{"compound": "Sr3LaAg4", "space_group": "#123", "method": "r2SCAN meta-GGA", "bulk elastic modulus [GPa]": 35}
{"compound": "SrCaMg4Al2Sn2", "space_group": "#38", "method": "PET-MAD-S 1.6 (machine-learned potential)", "bulk elastic modulus [GPa]": 40}
{"compound": "TiRhAl4", "space_group": "#65", "method": "SevenNet-l3i5 (machine-learned potential)", "bulk elastic modulus [GPa]": 95}
{"compound": "C10H14LiN5O3", "space_group": "P-1", "method": "r²SCAN+rVV10", "bulk elastic modulus [GPa]": 7}